Computed values

- Bi3GaO6 in Cmc21, holes: HSE06 + spin-orbit coupling thermopower S with 1e+18 carriers/cm³ at 600 K 790 uV/K, thermopower S with 1e+19 carriers/cm³ at 600 K 592 uV/K, thermopower S with 1e+20 carriers/cm³ at 600 K 395 uV/K, thermopower S with 1e+21 carriers/cm³ at 600 K 207 uV/K
- C18H26K2N2O4S4 in P-1, holes: HSE06 + spin-orbit coupling (remark: The holes are so heavy that they may hop rather than move in bands, which the calculation assumes) thermopower S with 1e+18 carriers/cm³ at 600 K 733 uV/K, thermopower S with 1e+19 carriers/cm³ at 600 K 535 uV/K, thermopower S with 1e+20 carriers/cm³ at 600 K 336 uV/K, thermopower S with 1e+21 carriers/cm³ at 600 K 135 uV/K
- LuScO3 in #194, electrons: r²SCAN + spin-orbit coupling thermopower S with 1e+18 carriers/cm³ at 600 K -691 uV/K, thermopower S with 1e+19 carriers/cm³ at 600 K -492 uV/K, thermopower S with 1e+20 carriers/cm³ at 600 K -294 uV/K, thermopower S with 1e+21 carriers/cm³ at 600 K -103 uV/K
- AlAsS3 in #12, holes: HSE06 + spin-orbit coupling thermopower S with 1e+18 carriers/cm³ at 600 K 704 uV/K, thermopower S with 1e+19 carriers/cm³ at 600 K 506 uV/K, thermopower S with 1e+20 carriers/cm³ at 600 K 308 uV/K, thermopower S with 1e+21 carriers/cm³ at 600 K 111 uV/K
- Mg(BH4)2 in #102, electrons: r²SCAN + spin-orbit coupling thermopower S with 1e+18 carriers/cm³ at 600 K -521 uV/K, thermopower S with 1e+19 carriers/cm³ at 600 K -325 uV/K, thermopower S with 1e+20 carriers/cm³ at 600 K -146 uV/K
- NbGa3 in #139, holes: r²SCAN + spin-orbit coupling (remark: The undoped crystal's own electrons and holes change the coefficient by 10 μV/K or more up to 10²¹ per cm³ at 300 K, up to 10²¹ at 600 K and up to 10²¹ at 900 K, and the second set's often at heavier doping and lower temperature too. Those values, of which some even have their sign reversed, hang on the overlap, and on giving electrons and holes the same relaxation time. HSE06 gives these bands no gap) thermopower S with 1e+18 carriers/cm³ at 600 K 3 uV/K, thermopower S with 1e+19 carriers/cm³ at 600 K 3 uV/K, thermopower S with 1e+20 carriers/cm³ at 600 K 4 uV/K, thermopower S with 1e+21 carriers/cm³ at 600 K 24 uV/K
- NbSbF10 in #2, electrons: r²SCAN + spin-orbit coupling (remark: The electrons are so heavy that they may hop rather than move in bands, which the calculation assumes) thermopower S with 1e+18 carriers/cm³ at 600 K -794 uV/K, thermopower S with 1e+19 carriers/cm³ at 600 K -596 uV/K, thermopower S with 1e+20 carriers/cm³ at 600 K -397 uV/K, thermopower S with 1e+21 carriers/cm³ at 600 K -192 uV/K
- 2H delafossite AgAlO2, holes: r²SCAN + spin-orbit coupling thermopower S with 1e+18 carriers/cm³ at 600 K 869 uV/K, thermopower S with 1e+19 carriers/cm³ at 600 K 670 uV/K, thermopower S with 1e+20 carriers/cm³ at 600 K 472 uV/K, thermopower S with 1e+21 carriers/cm³ at 600 K 271 uV/K